First-principles data

| formula | symmetry | method | remark | result |
|---|---|---|---|---|
| Li$_2$CoS$_2$O$_8$ | #14 | PBE+U | - | cell volume (26 atoms) 312.0 Å³ |
| Xe | Im-3m | rVV10 | - | cell volume 110.3 Å³; number of atoms in the cell 2; volume per atom 55.17 Å³ |
| K2AsOF5 | I4mm | r2SCAN | - | conventional cell volume 276.4 Å³; number of formula units Z 2 |
| 1T-VTe$_2$ | #164 | LDA | doubtful | conventional cell volume (3 atoms) 67.96 Å³ |
| Fe$_2$SnSi$_3$ | #107 | PET-OMat-S (machine-learned potential) | - | conventional cell volume 170.4 Å³; number of formula units Z 2; volume per atom 14.20 Å³ |
| CdClI | P2/m | r2SCAN+D3(BJ) | - | unit-cell volume 183.1 Å³; number of atoms in the cell 6 |
| Rb$_3$AlF$_7$ | #127 | r2SCAN | - | volume of the unit cell (Z = 2) 369.4 Å³ |
| PdIr$_2$Si$_2$ | #164 | PET-OMat-S (machine-learned potential) | - | conventional cell volume 73.74 Å³; number of atoms in the cell 5 |